Within DFT (PBEsol), Ba$_{4}$Mg$_{3}$ZnGe$_{4}$ [#44] is found to have a cell volume V (24 atoms) of 693.9 Å³.
BaIn$_{2}$AlSn [#107] was studied in DFT (r2SCAN), where its cell volume V equals 290.4 Å³ and its number of formula units Z equals 2.
Within DFT (PBEsol), ordered Zr$_{0.25}$Ti$_{0.75}$ [#221] is found to have a cell volume V of 71.95 Å³ and a number of atoms in the cell of 4.
Within DFT (PBE), BaTiO2 [R3m] is found to have a cell volume V (hexagonal axes) of 220.2 Å³ and a number of atoms in the cell of 12.
Within DFT (LDA), PbSi$_{5}$Ge$_{3}$C$_{3}$ [#8] is found to have a cell volume V (Z = 2) of 383.0 Å³.
Within r²SCAN+rVV10, CaThBr6 [Pmma] is found to have a cell volume V (Z = 2) of 463.8 Å³.
Al$_{3}$B$_{2}$P$_{3}$As$_{2}$ [#160] was studied in PET-MAD-S 1.6 (machine-learned potential), where its cell volume V (hexagonal axes, 30 atoms) equals 532.9 Å³ and its volume per atom equals 17.76 Å³.
Within DFT (PBEsol), LiHg2TlTe4 [Ama2] is found to have a cell volume V (32 atoms) of 1082 Å³.